{"formula": "AgZrNO", "sg": "P4/mmm", "xc": "DFT-PBEsol", "volume of the conventional unit cell (Z = 1) [Å³]": 48.16, "volume per atom [Å³]": 12.04}
{"formula": "Nb4Se7S", "sg": "R3m", "xc": "rVV10", "unit cell volume (hexagonal axes) [Å³]": 811.2, "number of atoms in the cell": 36}
{"formula": "Rb2NiO2", "sg": "I4/mmm", "xc": "DFT-PBE", "volume of the unit cell (10 atoms) [Å³]": 237.4, "volume per atom [Å³]": 23.74}
{"formula": "PbIn2SnO6", "sg": "R-3", "xc": "SevenNet-0 (machine-learned potential)", "volume of the unit cell (hexagonal axes, 30 atoms) [Å³]": 491.7}
{"formula": "SrGeTeO6", "sg": "P312", "xc": "DFT-r2SCAN", "volume of the conventional unit cell [Å³]": 121.6, "number of formula units Z": 1}
{"formula": "Lu2O3", "sg": "R3m", "xc": "optB88-vdW", "volume of the unit cell (hexagonal axes) [Å³]": 215.1, "number of formula units Z": 3}
{"formula": "CoHgC4N4Se3S", "sg": "P1", "xc": "DFT-PBEsol", "cell volume (Z = 1) [Å³]": 299.8}
{"formula": "YPd2Zn", "sg": "Pmmn", "xc": "DFT-r2SCAN", "cell volume [Å³]": 143.4, "number of atoms in the cell": 8}
{"formula": "Cs6OI4", "sg": "R-3c", "xc": "MACE-MPA-0 (machine-learned potential)", "unit cell volume (hexagonal axes, 66 atoms) [Å³]": 3401, "volume per atom [Å³]": 51.53}
{"formula": "NiPt5Co2", "sg": "I4/mmm", "xc": "DFT-HSE06", "unit cell volume [Å³]": 227.9, "number of atoms in the cell": 16}
{"formula": "ReBe4Ge", "sg": "F-43m", "xc": "DFT-PBEsol", "volume of the conventional unit cell [Å³]": 234.5, "number of atoms in the cell": 24}
{"formula": "Pd4Al5Si3", "sg": "P-43m", "xc": "DFT-PBEsol", "cell volume [Å³]": 195.1, "number of atoms in the cell": 12}
{"formula": "chalcopyrite-type zinc germanium diphosphide", "xc": "DFT-PBE", "volume of the conventional unit cell [Å³]": 331.4, "number of formula units Z": 4}
{"formula": "Zn2Si5O12", "sg": "P21", "xc": "DFT-r2SCAN", "unit cell volume [Å³]": 514.9, "number of formula units Z": 2}
{"formula": "Ba2IrH5", "sg": "Pmn21", "xc": "r²SCAN+rVV10", "unit cell volume (16 atoms) [Å³]": 258.7}
{"formula": "hexagonal yttrium oxide sulfide", "xc": "DFT-r2SCAN", "unit cell volume (Z = 1) [Å³]": 82.20}